Simulation summary

PtBaSbO6 [No. 149] | r²SCAN | computed band gap in the semiconducting spin channel 2.75 eV
Ni5AlSe8 [F-43m] | r²SCAN | computed band gap in the semiconducting spin channel 0.43 eV